{"compound": "Pd6Cu5Zn", "space_group": "Cmmm", "method": "r²SCAN", "color coordinate L*": 83, "a* coordinate in CIELAB color space": 0.00, "CIELAB b*": 5, "CIE 1976 a,b chroma": 5}